DFT results

- Na3LiCl4 (P-43m, No. 215): PET-OMat-S (machine-learned potential) unit-cell volume 222.5 Å³, number of formula units Z 1, volume per atom 27.81 Å³
- LaZnNS (P63mc, No. 186): HSE unit-cell volume 155.9 Å³, number of formula units Z 2
- Sc3ZnO (Pm-3m, No. 221): r²SCAN unit-cell volume (5 atoms) 82.10 Å³
- KLu2InTe4 (C2/m, No. 12): HSEsol unit-cell volume 522.6 Å³, number of formula units Z 2